When the (11-23) surface of RhTi3Se6 (space group R-3) is calculated with r2SCAN meta-GGA, the adsorption energy of whole H2 in r2SCAN is -0.15 eV.